Computed values

1. Cl5 K2 Pu1 (Pnma): r²SCAN+U other spins edge below the valence band top 1.43 eV, other spins edge above the conduction band bottom 1.63 eV
2. manganese(IV) chloride (P2/c): r²SCAN+U+rVV10 other spins edge below the valence band top 0.00 eV, other spins edge above the conduction band bottom 1.82 eV